## Cs2UO2(P2O7) [Pmmn]
r2SCAN results
density of states effective mass for electrons: 37 m_0
electron effective density of states (Nc) at 300 K: 5.7e+21 cm⁻³
CB1–CB2 separation: 0.00 eV
effective mass of a hole (m*h): 7.8 m_0
hole DOS effective mass: 5.9 m_0
effective density of states in the valence band at 300 K: 3.6e+20 cm⁻³

## RbV2O4(IO3)3 [Ima2]
r2SCAN results
density of states effective mass for electrons: 4.3 m_0
electron effective density of states (Nc) at 300 K: 2.2e+20 cm⁻³
CB1–CB2 separation: 0.01 eV
effective mass of a hole (m*h): 1.7 m_0
hole DOS effective mass: 4.0 m_0
effective density of states in the valence band at 300 K: 2e+20 cm⁻³

## Cs2NpBr4F2 [C2/m]
r2SCAN+rVV10 results
density of states effective mass for electrons: 10 m_0
electron effective density of states (Nc) at 300 K: 8e+20 cm⁻³
separation between the lowest conduction band and the next one of the same spin: 0.00 eV
energy offset to the CBM of the other spin channel: 0.45 eV
effective mass of a hole (m*h): 16 m_0
hole DOS effective mass: 7.4 m_0

## Tl2YNpSe4 [P2/m]
r2SCAN+rVV10 results
density of states effective mass for electrons: 1.8 m_0
electron effective density of states (Nc) at 300 K: 5.8e+19 cm⁻³
separation between the lowest conduction band and the next one of the same spin: 0.01 eV
effective mass of a hole (m*h): 0.79 m_0
hole DOS effective mass: 3.6 m_0
effective density of states in the valence band at 300 K: 1.7e+20 cm⁻³

## Cs2Cu2Si8O19 [P21/m]
r2SCAN results
density of states effective mass for electrons: 23 m_0
electron effective density of states (Nc) at 300 K: 2.7e+21 cm⁻³
separation between the lowest conduction band and the next one of the same spin: 0.00 eV
hole DOS effective mass: 22 m_0
effective density of states in the valence band at 300 K: 2.6e+21 cm⁻³
spacing between the uppermost valence band and the next one of like spin: 0.00 eV

## CaFeGaO4 [Cmcm]
r2SCAN+U results
density of states effective mass for electrons: 7.9 m_0
electron effective density of states (Nc) at 300 K: 5.5e+20 cm⁻³
separation between the lowest conduction band and the next one of the same spin: 0.00 eV
effective mass of a hole (m*h): 3.1 m_0
hole DOS effective mass: 5.5 m_0
effective density of states in the valence band at 300 K: 3.2e+20 cm⁻³

## Rb3Ac2US6 [C2/m, #12]
r2SCAN+rVV10 results
density of states effective mass for electrons: 0.72 m_0
electron effective density of states (Nc) at 300 K: 1.5e+19 cm⁻³
separation between the lowest conduction band and the next one of the same spin: 0.33 eV
energy offset to the CBM of the other spin channel: 0.14 eV
effective mass of a hole (m*h): 39 m_0
hole DOS effective mass: 16 m_0

## NaTlUCl6 [P-31c, #163]
r2SCAN+U results
density of states effective mass for electrons: 17 m_0
electron effective density of states (Nc) at 300 K: 1.8e+21 cm⁻³
separation between the lowest conduction band and the next one of the same spin: 0.00 eV
energy offset to the CBM of the other spin channel: 0.92 eV
effective mass of a hole (m*h): 14 m_0
hole DOS effective mass: 6.6 m_0

## lithium nickel orthosilicate [Pc, #7]
r2SCAN+U results
density of states effective mass for electrons: 20 m_0
electron effective density of states (Nc) at 300 K: 2.3e+21 cm⁻³
separation between the lowest conduction band and the next one of the same spin: 0.00 eV
effective mass of a hole (m*h): 9.8 m_0
hole DOS effective mass: 6.8 m_0
effective density of states in the valence band at 300 K: 4.4e+20 cm⁻³

## Na2PbMgF6 [R3]
r2SCAN results
density of states effective mass for electrons: 0.94 m_0
electron effective density of states (Nc) at 300 K: 2.3e+19 cm⁻³
CB1–CB2 separation: 1.79 eV
effective mass of a hole (m*h): 7.1 m_0
hole DOS effective mass: 16 m_0
effective density of states in the valence band at 300 K: 1.7e+21 cm⁻³

## CsTaCl2F4 [P4_2/mcm, #132]
r2SCAN results
density of states effective mass for electrons: 17 m_0
electron effective density of states (Nc) at 300 K: 1.7e+21 cm⁻³
CB1–CB2 separation: 0.00 eV
effective mass of a hole (m*h): 8.4 m_0
hole DOS effective mass: 19 m_0
effective density of states in the valence band at 300 K: 2e+21 cm⁻³

## NdTbCl3 [C2/m]
r2SCAN+rVV10 results
density of states effective mass for electrons: 4.3 m_0
electron effective density of states (Nc) at 300 K: 2.2e+20 cm⁻³
CB1–CB2 separation: 0.06 eV
effective mass of a hole (m*h): 2.1 m_0
hole DOS effective mass: 4.5 m_0
effective density of states in the valence band at 300 K: 2.4e+20 cm⁻³

## Na3LiSn2O6 [C2/m, #12]
r2SCAN results
density of states effective mass for electrons: 0.37 m_0
electron effective density of states (Nc) at 300 K: 5.6e+18 cm⁻³
CB1–CB2 separation: 3.57 eV
effective mass of a hole (m*h): 6.4 m_0
hole DOS effective mass: 14 m_0
effective density of states in the valence band at 300 K: 1.3e+21 cm⁻³

## CsRbBi2O4 [C2, #5]
r2SCAN results
density of states effective mass for electrons: 1.5 m_0
electron effective density of states (Nc) at 300 K: 4.4e+19 cm⁻³
CB1–CB2 separation: 0.93 eV
effective mass of a hole (m*h): 2.4 m_0
hole DOS effective mass: 3.3 m_0
effective density of states in the valence band at 300 K: 1.5e+20 cm⁻³

## barium trisulfide [P-42_1m, #113]
r2SCAN+rVV10 results
density of states effective mass for electrons: 1.4 m_0
electron effective density of states (Nc) at 300 K: 4e+19 cm⁻³
CB1–CB2 separation: 0.08 eV
effective mass of a hole (m*h): 1.5 m_0
hole DOS effective mass: 2.3 m_0
effective density of states in the valence band at 300 K: 8.7e+19 cm⁻³

## Cm2GeCl2 [P-3m1, #164]
r2SCAN+rVV10 results
density of states effective mass for electrons: 0.68 m_0
electron effective density of states (Nc) at 300 K: 1.4e+19 cm⁻³
separation between the lowest conduction band and the next one of the same spin: 0.14 eV
effective mass of a hole (m*h): 1.3 m_0
hole DOS effective mass: 2.6 m_0
effective density of states in the valence band at 300 K: 1.1e+20 cm⁻³

## Ag2Cu(SeO3)2 [C2/m]
r2SCAN+rVV10 results
density of states effective mass for electrons: 13 m_0
electron effective density of states (Nc) at 300 K: 1.1e+21 cm⁻³
separation between the lowest conduction band and the next one of the same spin: 1.59 eV
effective mass of a hole (m*h): 6.6 m_0
hole DOS effective mass: 8.8 m_0
effective density of states in the valence band at 300 K: 6.6e+20 cm⁻³

## Na2ScPuTe4 [P2/m, #10]
r2SCAN+rVV10 results
density of states effective mass for electrons: 11 m_0
electron effective density of states (Nc) at 300 K: 9.3e+20 cm⁻³
separation between the lowest conduction band and the next one of the same spin: 0.00 eV
effective mass of a hole (m*h): 0.51 m_0
hole DOS effective mass: 0.70 m_0
effective density of states in the valence band at 300 K: 1.5e+19 cm⁻³

## Ba6BiSb2P [P2_1/c, #14]
r2SCAN+rVV10 results
density of states effective mass for electrons: 0.27 m_0
electron effective density of states (Nc) at 300 K: 3.5e+18 cm⁻³
CB1–CB2 separation: 0.48 eV
effective mass of a hole (m*h): 3.1 m_0
hole DOS effective mass: 6.1 m_0
effective density of states in the valence band at 300 K: 3.7e+20 cm⁻³

## RbCr(SO4)2 [P-3]
r2SCAN+U results
density of states effective mass for electrons: 28 m_0
electron effective density of states (Nc) at 300 K: 3.7e+21 cm⁻³
separation between the lowest conduction band and the next one of the same spin: 0.00 eV
energy offset to the CBM of the other spin channel: 0.79 eV
effective mass of a hole (m*h): 13 m_0
hole DOS effective mass: 14 m_0

## Ba4Te3S [P2/c, #13]
r2SCAN+rVV10 results
density of states effective mass for electrons: 0.88 m_0
electron effective density of states (Nc) at 300 K: 2.1e+19 cm⁻³
CB1–CB2 separation: 0.00 eV
effective mass of a hole (m*h): 0.80 m_0
hole DOS effective mass: 0.99 m_0
effective density of states in the valence band at 300 K: 2.5e+19 cm⁻³

## HoSeF [Pnma]
r2SCAN results
density of states effective mass for electrons: 4.4 m_0
electron effective density of states (Nc) at 300 K: 2.3e+20 cm⁻³
CB1–CB2 separation: 0.00 eV
effective mass of a hole (m*h): 0.80 m_0
hole DOS effective mass: 1.1 m_0
effective density of states in the valence band at 300 K: 2.8e+19 cm⁻³

## Ag3BS3 [C2/c, #15]
r2SCAN results
density of states effective mass for electrons: 0.38 m_0
electron effective density of states (Nc) at 300 K: 6e+18 cm⁻³
CB1–CB2 separation: 0.60 eV
effective mass of a hole (m*h): 1.4 m_0
hole DOS effective mass: 3.1 m_0
effective density of states in the valence band at 300 K: 1.3e+20 cm⁻³

## C18H30O2 [P-1, #2]
r2SCAN+rVV10 results
density of states effective mass for electrons: 2.6 m_0
electron effective density of states (Nc) at 300 K: 1e+20 cm⁻³
CB1–CB2 separation: 0.61 eV
effective mass of a hole (m*h): 3.6 m_0
hole DOS effective mass: 3.9 m_0
effective density of states in the valence band at 300 K: 1.9e+20 cm⁻³

## CaAgVO4 [P2_1/m, #11]
r2SCAN results
density of states effective mass for electrons: 5.1 m_0
electron effective density of states (Nc) at 300 K: 2.9e+20 cm⁻³
CB1–CB2 separation: 0.00 eV
effective mass of a hole (m*h): 5.3 m_0
hole DOS effective mass: 8.6 m_0
effective density of states in the valence band at 300 K: 6.4e+20 cm⁻³

## FeSc7Cl12 [R-3, #148]
r2SCAN results
density of states effective mass for electrons: 8.8 m_0
electron effective density of states (Nc) at 300 K: 6.5e+20 cm⁻³
separation between the lowest conduction band and the next one of the same spin: 0.00 eV
effective mass of a hole (m*h): 3.2 m_0
hole DOS effective mass: 3.8 m_0
effective density of states in the valence band at 300 K: 1.9e+20 cm⁻³

## K2Tl2CdF6 [C2/m, #12]
r2SCAN results
density of states effective mass for electrons: 1.0 m_0
electron effective density of states (Nc) at 300 K: 2.5e+19 cm⁻³
CB1–CB2 separation: 0.52 eV
effective mass of a hole (m*h): 2.1 m_0
hole DOS effective mass: 2.6 m_0
effective density of states in the valence band at 300 K: 1e+20 cm⁻³

## AcNb6Cl18 [R-3]
r2SCAN+rVV10 results
density of states effective mass for electrons: 11 m_0
electron effective density of states (Nc) at 300 K: 8.8e+20 cm⁻³
separation between the lowest conduction band and the next one of the same spin: 0.92 eV
energy offset to the CBM of the other spin channel: 0.78 eV
effective mass of a hole (m*h): 21 m_0
hole DOS effective mass: 4.6 m_0

## CsRbSiO3 [C2/m, #12]
r2SCAN results
density of states effective mass for electrons: 0.41 m_0
electron effective density of states (Nc) at 300 K: 6.6e+18 cm⁻³
CB1–CB2 separation: 1.42 eV
effective mass of a hole (m*h): 13 m_0
hole DOS effective mass: 12 m_0
effective density of states in the valence band at 300 K: 1.1e+21 cm⁻³

## KVHBP2O9 [P-1, #2]
r2SCAN+U results
density of states effective mass for electrons: 7.5 m_0
electron effective density of states (Nc) at 300 K: 5.1e+20 cm⁻³
separation between the lowest conduction band and the next one of the same spin: 0.06 eV
energy offset to the CBM of the other spin channel: 1.31 eV
effective mass of a hole (m*h): 13 m_0
hole DOS effective mass: 5.7 m_0

## SrBi2PdO6 [R3]
r2SCAN results
density of states effective mass for electrons: 2.8 m_0
electron effective density of states (Nc) at 300 K: 1.2e+20 cm⁻³
CB1–CB2 separation: 0.44 eV
effective mass of a hole (m*h): 4.8 m_0
hole DOS effective mass: 6.7 m_0
effective density of states in the valence band at 300 K: 4.4e+20 cm⁻³

## RbAg3Zn4F12 [Im-3]
r2SCAN results
density of states effective mass for electrons: 0.45 m_0
electron effective density of states (Nc) at 300 K: 7.6e+18 cm⁻³
CB1–CB2 separation: 3.74 eV
effective mass of a hole (m*h): 30 m_0
hole DOS effective mass: 26 m_0
effective density of states in the valence band at 300 K: 3.3e+21 cm⁻³